Calculated properties

Fe5Co6Si [No. 71] was studied in DFT-r2SCAN, where its net magnetic moment equals 25.35 μB per formula unit.

Within DFT-r2SCAN, HfMnRuAl [F-43m] is found to have a total magnetic moment per formula unit of 3.8 μB.

Within r²SCAN+rVV10, LaAgZnAs2 [P3m1] is found to have a magnetic moment of 0.00 μB per formula unit.

Y2TeSe2 [No. 62] was studied in rev-vdW-DF2, where its magnetic moment per formula unit equals 0.00 μB.

Heusler Mn2VAl was studied in B3LYP, where its magnetic moment equals 4.62 μB/formula unit.

Within r²SCAN+D4, C3H3S2I [No. 63] is found to have a net moment of 0.00 μB/formula unit.

Within DFT-r2SCAN, LaCuGa3 [No. 129] is found to have a total spin moment per formula unit of 0.00 μB.

Within DFT-r2SCAN, Sc2MnSi2 [No. 127] is found to have a magnetic moment of 0.00 μB per formula unit.

CaPd [Pm-3m] was studied in BEEF-vdW, where its total magnetic moment per formula unit equals 0.00 μB.

TiSn2O6 [P-421m] was studied in DFT-HSE06, where its magnetic moment equals 0.00 μB/formula unit.

ScTiAg4 [No. 123] was studied in PBEsol+SOC (remark: other calculations of this phase find no net moment), where its total magnetization per formula unit equals 0.54 Bohr magnetons.

Within DFT-r2SCAN, Zn2MoO5 [No. 15] is found to have a total magnetic moment per formula unit of 0.00 μB.

LaTiSbO6 [No. 149] was studied in DFT-r2SCAN, where its magnetic moment equals 0.00 μB per formula unit.

Cu3ScO3 [No. 20] was studied in DFT-r2SCAN, where its net magnetic moment equals 0.00 μB per formula unit.

Within DFT-r2SCAN, TlV3O8 [No. 11] is found to have a total spin moment per formula unit of 0.00 μB.

Ca7CrSi8Te8O48 [C2] was studied in r²SCANh (remark: the magnetic order is undecided), where its magnetic moment equals 4.00 μB per formula unit.

PtInS4 [No. 12] was studied in r²SCAN+rVV10, where its magnetic moment equals 0.00 μB per formula unit.

MnAl3O6 [P-1] was studied in DFT-PBE, where its net magnetic moment equals 0.00 μB per formula unit.

Within DFT-r2SCAN, SrTi(BO3)2 [No. 148] is found to have a magnetic moment of 0.00 μB/formula unit.

LaSc2N3 [P-3] was studied in DFT-r2SCAN, where its net moment equals 0.00 μB/formula unit.

Tl7PtSe8 [No. 225] was studied in DFT-r2SCAN, where its total magnetic moment equals 0.00 μB/formula unit.

MnCo5 [No. 189] was studied in DFT-r2SCAN, where its total spin moment equals 12.53 μB per formula unit.

NaMn3Co4O12 [No. 204] was studied in DFT-r2SCAN (remark: another spin order may be lower), where its magnetic moment per formula unit equals 17.98 μB.

Ca2V2O7 (calcium pyrovanadate) [No. 12] was studied in DFT-r2SCAN, where its total magnetic moment equals 0.00 μB/formula unit.